Computed values

At the r²SCAN+rVV10 level, the (10-1) surface plane of monoclinic C8H12Li2N2O13 [P21/m] (terminated by O over 2 H) shows a surface energy σ of 0.2 J/m2. According to rSCAN, tetragonal LiPdAu [P-4m2] (2 + 2 superlattice) (remark: doubtful: it includes the strain energy of another functional's geometry) has a formation energy per atom of -0.3 eV/atom. At the mBEEF level, orthorhombic Fe2Pd3Ni3 [Pmmm] shows a near-Fermi-level density of states (DOS, window half-width ≈ 0.2 eV) of 0.572 states/eV per atom, a spin polarisation of the electronic states near the Fermi level of -52.91 % and a maximum spin magnetic moment on a single atom of 3.347 Bohr magnetons. At the r²SCAN+rVV10 level, orthorhombic Cs2HfSeS2 [Cmcm] shows a ΔE_hull of 0.0 meV atom⁻¹, a cohesive energy E_c of 4.60 eV/atom, a mass per unit volume of 4.84 g cm⁻³ and a SOC-corrected formation energy of -1.754 eV/atom. According to r²SCAN + spin-orbit coupling, n-type conduction in orthorhombic dilead oxide carbonate [P212121] has a Seebeck coefficient S at room temperature and doping concentration 1e+18 cm⁻³ of -593 uV/K, a Seebeck coefficient S at room temperature and doping concentration 1e+19 cm⁻³ of -396 uV/K, a Seebeck coefficient S at room temperature and doping concentration 1e+20 cm⁻³ of -213 uV/K and a Seebeck coefficient S at room temperature and doping concentration 1e+21 cm⁻³ of -79 uV/K. According to r²SCAN+U, monoclinic silver chromium dioxide [P2/c] has a root-mean-square displacement of Ag along one axis at 0 K of 0.039 angstrom, a root-mean-square displacement of Cr along one axis at 0 K of 0.036 angstrom and a root-mean-square displacement of O along one axis at 0 K of 0.050 angstrom. According to HSE06, LaNiAgSi2 [P4/nmm] has a near-Fermi-level density of states (DOS, window half-width ≈ 0.4 eV) of 0.281 states/eV per atom. According to r2SCAN, orthorhombic In6GaSn5 [Immm] has a DOS at the Fermi level of 0.40 per eV per atom.